First-principles data

With r2SCAN+U shifted to the HSE06 gap, we obtain for triclinic strontium magnesium tungsten oxide (Sr6MgW4O18) in P1 a refractive index at 589 nm (at 29° from c) of 1.95, a refractive index at 589 nm (at 40° from b) of 2.12 and a refractive index at 589 nm (at 27° from a) of 2.12. Calculations on monoclinic bismuth iridium bromide (BiIrBr6) in C2 with r2SCAN shifted to the HSE06 gap + SOC yield a refractive index at 589 nm (perpendicular to the ab plane) of 2.40, a refractive index at 589 nm (along b) of 2.60 and a refractive index at 589 nm (along a) of 2.62. With r2SCAN+U shifted to the HSE06 gap, we obtain for LiMnFeO4 in Imma a refractive index at 589 nm (along a) of 2.39, a refractive index at 589 nm (along b) of 2.27 and a refractive index at 589 nm (along c) of 2.35. With r2SCAN+rVV10 shifted to the HSE06 gap, we obtain for monoclinic Cs2IrCl4F2 in C2/m a refractive index at 589 nm (at 22° from a) of 1.65, a refractive index at 589 nm (at 17° from b) of 1.81 and a refractive index at 589 nm (at 11° from c) of 1.89. In experiments on YF3 (Pnma), the refractive index is 1.46 (at 2500 nm). With r2SCAN shifted to the HSE06 gap, we obtain for hexagonal yttrium fluoride (YF3) in P63/m a refractive index at 589 nm (across c) of 1.52 and a refractive index at 589 nm (along c) of 1.54. Calculations on Rb2BaTa2O7 in I4/mmm with r2SCAN shifted to the HSE06 gap yield a refractive index at 589 nm (across c) of 2.00 and a refractive index at 589 nm (along c) of 2.04. Calculations on monoclinic cesium yttrium scandium telluride (Cs2YScTe4) in P2/m with r2SCAN shifted to the HSE06 gap + SOC yield a refractive index at 589 nm (perpendicular to the ab plane) of 2.77, a refractive index at 589 nm (along b) of 3.20 and a refractive index at 589 nm (along a) of 3.25. With r2SCAN+rVV10 shifted to the HSE06 gap, we obtain for rhombohedral cesium promethium holmium sulfide (Cs4Pm3HoS8) in R-3m a refractive index at 589 nm (across c) of 2.32 and a refractive index at 589 nm (along c) of 2.23. Calculations on orthorhombic ThBrF3 in Pnma with r2SCAN shifted to the HSE06 gap yield a refractive index at 589 nm (along a) of 1.82, a refractive index at 589 nm (along b) of 1.87 and a refractive index at 589 nm (along c) of 1.82. Calculations on rhombohedral chromium sulfide (CrS2) in R3m with r2SCAN+rVV10 shifted to the HSE06 gap yield a refractive index at 589 nm (across c) of 4.34 and a refractive index at 589 nm (along c) of 3.52. With r2SCAN shifted to the HSE06 gap, we obtain for trigonal cesium gallium molybdenum oxide (CsGaMo2O8) in P-3m1 a refractive index at 589 nm (across c) of 1.84 and a refractive index at 589 nm (along c) of 1.86. Calculations on monoclinic cerium bismuth iron oxide (CeBiFe2O6) in Pc with r2SCAN+U shifted to the HSE06 gap yield a refractive index at 589 nm (perpendicular to the ab plane) of 2.41, a refractive index at 589 nm (along b) of 2.41 and a refractive index at 589 nm (along a) of 2.44. Calculations on Na3TlAs2 in Ibam with r2SCAN+rVV10 shifted to the HSE06 gap yield a refractive index at 589 nm (along a) of 4.03, a refractive index at 589 nm (along b) of 4.36 and a refractive index at 589 nm (along c) of 3.18. Calculations on monoclinic Y5O4F7 in C2 with r2SCAN shifted to the HSE06 gap yield a refractive index at 589 nm (perpendicular to the ab plane) of 1.72, a refractive index at 589 nm (along b) of 1.75 and a refractive index at 589 nm (along a) of 1.75. Calculations on monoclinic C26H36N2O10Zn in C2 with r2SCAN+rVV10 shifted to the HSE06 gap yield a refractive index at 589 nm (perpendicular to the ab plane) of 1.54, a refractive index at 589 nm (along b) of 1.72 and a refractive index at 589 nm (along a) of 1.76. With r2SCAN+rVV10 shifted to the HSE06 gap, we obtain for Cs2HgSBr6 in I4/mmm a refractive index at 589 nm (across c) of 2.83 and a refractive index at 589 nm (along c) of 3.07.